Simulation summary

[DFT (r2SCAN)] Ru2PrB2 in Fddd, No. 70: volume of the conventional unit cell = 597.2 Å³, number of formula units Z = 8, volume per atom = 14.93 Å³
[optPBE-vdW] PdPt2TeSe5 in Cm, No. 8: cell volume (18 atoms) = 402.5 Å³
[DFT (PBEsol)] strontium hafnate in Cmcm, No. 63: unit-cell volume = 537.8 Å³, number of formula units Z = 8, volume per atom = 13.44 Å³
[DFT (PBE)] Rb2PbSnCl6 in P4/mmm: cell volume = 361.5 Å³, number of formula units Z = 1, volume per atom = 36.15 Å³
[DFT (PBEsol)] KH in Fm-3m: volume of the conventional unit cell (Z = 4) = 173.3 Å³
[PET-OMAD-S (machine-learned potential)] boron phosphide in P-6m2, No. 187: volume of the unit cell (Z = 1) = 20.67 Å³
[PET-OMat-S (machine-learned potential)] Mn2La2N3Cl3 in P-6m2, No. 187: volume of the conventional unit cell (Z = 1) = 197.6 Å³
[r2SCAN+rVV10] UPb2Tl2S6 in C2/m, No. 12: unit cell volume = 635.4 Å³, number of formula units Z = 2